When CuKHF₆ (P1, #1) is calculated with DFT-r2SCAN, the n-type DOS effective mass is 15 m₀, the CB effective density of states at room temperature is 1.5e+21 cm⁻³, the energy distance to the next-lowest conduction band with the same spin orientation is 0.50 eV, the absolute energy difference between the majority- and minority-spin conduction band edges is 0.03 eV, the effective hole mass is 13 m₀ and the m_dh* is 11 m₀. We ran DFT-r2SCAN on Ca3IrO6 (R-3) and found that its n-type DOS effective mass is 7.0 m₀, its CB effective density of states at room temperature is 4.6e+20 cm⁻³, its energy distance to the next-lowest conduction band with the same spin orientation is 0.01 eV, its absolute energy difference between the majority- and minority-spin conduction band edges is 0.05 eV, its effective hole mass is 7.9 m₀ and its m_dh* is 10 m₀. When KCaAsCl6 (P312) is calculated with r²SCAN+rVV10, the n-type DOS effective mass is 2.6 m₀, the CB effective density of states at room temperature is 1e+20 cm⁻³, the energy offset of the second conduction band from the first is 0.21 eV, the effective hole mass is 9.6 m₀, the m_dh* is 13 m₀ and the VB effective density of states at room temperature is 1.2e+21 cm⁻³. When Sn₂Na₆Se₇ (C2/c, #15) is calculated with r²SCAN+rVV10, the n-type DOS effective mass is 0.31 m₀, the CB effective density of states at room temperature is 4.3e+18 cm⁻³, the energy offset of the second conduction band from the first is 0.45 eV, the effective hole mass is 1.6 m₀, the m_dh* is 2.6 m₀ and the VB effective density of states at room temperature is 1e+20 cm⁻³. We ran DFT-r2SCAN on CuTi₂O₁₀P₂ (P2₁/c, #14) and found that its n-type DOS effective mass is 4.7 m₀, its CB effective density of states at room temperature is 2.6e+20 cm⁻³, its energy distance to the next-lowest conduction band with the same spin orientation is 0.00 eV, its absolute energy difference between the majority- and minority-spin conduction band edges is 1.42 eV, its effective hole mass is 10 m₀ and its m_dh* is 5.2 m₀. We ran r²SCAN+rVV10 on C₆H₆N₂O₄S (P2₁, #4) and found that its n-type DOS effective mass is 10 m₀, its CB effective density of states at room temperature is 8.3e+20 cm⁻³, its energy offset of the second conduction band from the first is 0.00 eV, its effective hole mass is 8.5 m₀, its m_dh* is 6.5 m₀ and its VB effective density of states at room temperature is 4.2e+20 cm⁻³. When PaBa₂O₃N (Immm, #71) is calculated with DFT-r2SCAN, the n-type DOS effective mass is 0.59 m₀, the CB effective density of states at room temperature is 1.1e+19 cm⁻³, the energy offset of the second conduction band from the first is 0.19 eV, the effective hole mass is 1.0 m₀, the m_dh* is 2.8 m₀ and the VB effective density of states at room temperature is 1.2e+20 cm⁻³. We ran DFT-r2SCAN on PaSr₂Cs₃O₆ (C2/m, #12) and found that its n-type DOS effective mass is 1.6 m₀, its CB effective density of states at room temperature is 5.2e+19 cm⁻³, its energy offset of the second conduction band from the first is 0.40 eV, its effective hole mass is 3.0 m₀, its m_dh* is 8.2 m₀ and its VB effective density of states at room temperature is 5.9e+20 cm⁻³. We ran r²SCAN+U on Ba6Co6O16F (Cm) and found that its n-type DOS effective mass is 7.7 m₀, its CB effective density of states at room temperature is 5.3e+20 cm⁻³, its energy distance to the next-lowest conduction band with the same spin orientation is 0.03 eV, its effective hole mass is 29 m₀, its m_dh* is 12 m₀ and its VB effective density of states at room temperature is 1e+21 cm⁻³. When Sn₂NaKF₆ (R3, #146) is calculated with DFT-r2SCAN, the n-type DOS effective mass is 1.7 m₀, the CB effective density of states at room temperature is 5.4e+19 cm⁻³, the energy offset of the second conduction band from the first is 0.38 eV, the effective hole mass is 5.8 m₀, the m_dh* is 11 m₀ and the VB effective density of states at room temperature is 8.7e+20 cm⁻³. We ran r²SCAN+rVV10 on Mo₃WSe₈ (P6̄m2, #187) and found that its n-type DOS effective mass is 2.1 m₀, its CB effective density of states at room temperature is 7.6e+19 cm⁻³, its energy offset of the second conduction band from the first is 0.09 eV, its effective hole mass is 1.2 m₀, its m_dh* is 1.0 m₀ and its VB effective density of states at room temperature is 2.5e+19 cm⁻³. When russellite WBi₂O₆ is calculated with DFT-r2SCAN, the n-type DOS effective mass is 3.4 m₀, the CB effective density of states at room temperature is 1.6e+20 cm⁻³, the energy offset of the second conduction band from the first is 0.01 eV, the effective hole mass is 4.3 m₀, the m_dh* is 5.2 m₀ and the VB effective density of states at room temperature is 3e+20 cm⁻³. We ran r²SCAN+rVV10 on PaLiSb₂S₆ (R3, #146) and found that its n-type DOS effective mass is 22 m₀, its CB effective density of states at room temperature is 2.6e+21 cm⁻³, its energy offset of the second conduction band from the first is 0.00 eV, its effective hole mass is 1.6 m₀, its m_dh* is 1.6 m₀ and its VB effective density of states at room temperature is 4.9e+19 cm⁻³. We ran DFT-r2SCAN on SnCu₂BaS₄ (P3₁21, #152) and found that its n-type DOS effective mass is 0.17 m₀, its CB effective density of states at room temperature is 1.8e+18 cm⁻³, its energy offset of the second conduction band from the first is 0.74 eV, its effective hole mass is 1.2 m₀, its m_dh* is 1.4 m₀ and its VB effective density of states at room temperature is 4.3e+19 cm⁻³. When BaCdAs2O7 (P-1) is calculated with DFT-r2SCAN, the n-type DOS effective mass is 0.41 m₀, the CB effective density of states at room temperature is 6.7e+18 cm⁻³, the energy offset of the second conduction band from the first is 2.14 eV, the effective hole mass is 2.7 m₀, the m_dh* is 6.0 m₀ and the VB effective density of states at room temperature is 3.7e+20 cm⁻³. When Sc₂HoRb₃Te₆ (C2/m, #12) is calculated with r²SCAN+rVV10, the n-type DOS effective mass is 1.7 m₀, the CB effective density of states at room temperature is 5.6e+19 cm⁻³, the energy offset of the second conduction band from the first is 0.12 eV, the effective hole mass is 0.48 m₀, the m_dh* is 0.97 m₀ and the VB effective density of states at room temperature is 2.4e+19 cm⁻³. We ran DFT-r2SCAN on MnNaP (P4/nmm, #129) and found that its n-type DOS effective mass is 3.0 m₀, its CB effective density of states at room temperature is 1.3e+20 cm⁻³, its energy distance to the next-lowest conduction band with the same spin orientation is 0.00 eV, its effective hole mass is 0.82 m₀, its m_dh* is 2.9 m₀ and its VB effective density of states at room temperature is 1.2e+20 cm⁻³. When TlRbSe₃ (Cmc2₁, #36) is calculated with r²SCAN+rVV10, the n-type DOS effective mass is 1.2 m₀, the CB effective density of states at room temperature is 3.5e+19 cm⁻³, the energy offset of the second conduction band from the first is 0.66 eV, the effective hole mass is 1.6 m₀, the m_dh* is 2.3 m₀ and the VB effective density of states at room temperature is 8.6e+19 cm⁻³. We ran r²SCAN+U on NiZnSrF₆ (P3̄1c, #163) and found that its n-type DOS effective mass is 0.92 m₀, its CB effective density of states at room temperature is 2.2e+19 cm⁻³, its energy distance to the next-lowest conduction band with the same spin orientation is 0.10 eV, its absolute energy difference between the majority- and minority-spin conduction band edges is 0.08 eV, its effective hole mass is 39 m₀ and its m_dh* is 28 m₀. When H4N2SO2 (Fdd2) is calculated with r²SCAN+rVV10, the n-type DOS effective mass is 0.53 m₀, the CB effective density of states at room temperature is 9.6e+18 cm⁻³, the energy offset of the second conduction band from the first is 1.36 eV, the effective hole mass is 4.5 m₀, the m_dh* is 9.1 m₀ and the VB effective density of states at room temperature is 6.9e+20 cm⁻³. We ran DFT-r2SCAN on Zn₃LiNaO₄ (Cm, #8) and found that its n-type DOS effective mass is 0.30 m₀, its CB effective density of states at room temperature is 4.1e+18 cm⁻³, its energy offset of the second conduction band from the first is 3.99 eV, its effective hole mass is 2.7 m₀, its m_dh* is 4.5 m₀ and its VB effective density of states at room temperature is 2.4e+20 cm⁻³. When RbYZnS3 (Cmcm) is calculated with r²SCAN+rVV10, the n-type DOS effective mass is 0.86 m₀, the CB effective density of states at room temperature is 2e+19 cm⁻³, the energy offset of the second conduction band from the first is 0.27 eV, the effective hole mass is 0.93 m₀, the m_dh* is 1.5 m₀ and the VB effective density of states at room temperature is 4.8e+19 cm⁻³. We ran r²SCAN+rVV10 on Fr₄AtBr₃ (Cmmm, #65) and found that its n-type DOS effective mass is 0.32 m₀, its CB effective density of states at room temperature is 4.5e+18 cm⁻³, its energy offset of the second conduction band from the first is 0.92 eV, its effective hole mass is 3.5 m₀, its m_dh* is 5.1 m₀ and its VB effective density of states at room temperature is 2.9e+20 cm⁻³. When AgYCaTe₃ (C2/m, #12) is calculated with r²SCAN+rVV10, the n-type DOS effective mass is 0.42 m₀, the CB effective density of states at room temperature is 6.8e+18 cm⁻³, the energy offset of the second conduction band from the first is 0.53 eV, the effective hole mass is 0.37 m₀, the m_dh* is 0.59 m₀ and the VB effective density of states at room temperature is 1.1e+19 cm⁻³.